At the DFT-r2SCAN level, Lu2Cr7N9 (R-3) shows an orientationally averaged coefficient of linear thermal expansion α_L at 300 K from fully quasiharmonic r²SCAN calculations of 6.3 10⁻⁶/K and a fraction of the positive contribution to thermal expansion canceled by modes with negative Grüneisen parameters at 300 K (r2SCAN) of 0.00 %.